Simulation summary

* HgPbBaO2Br2 (space group Cm), substitutional lithium impurity at the mercury site, 1 out of 4: GAM calculated widest gap in the density of states around EF 2.500 eV, calculated HOMO-LUMO gap 0.000 eV
* γ-CaSO4 (space group P6_422): r2SCAN (remark: signs depend on the cell's orientation) Pockels coefficient r41 -0.14 pm/V
* orthorhombic GeS(100)/monoclinic La2SiO5(010) junction: r2SCAN+rVV10 with HSE06 band edges valence band step from La2SiO5 to GeS 2.30 eV, conduction band step from La2SiO5 to GeS -2.25 eV
* BaMg5Au3 intermetallic (space group Cmcm): r2SCAN, for the best-conducting or the mean polarisation lowest plasmon resonance energy (max-conductivity or avg. polarization) 8.42 eV